Simulation summary

r²SCAN+rVV10 run on SnCuBa2S5 (Cmc2_1, No. 36) finished: mass density = 4.55 g/cm^3
r2SCAN meta-GGA run on Mo4C (P21/c) finished: mass density = 9.57 g/cm^3, energy relative to competing phases = 46 meV per atom, E_coh per atom = 6.06 eV/atom, D(E_F) = 0.56 per eV per atom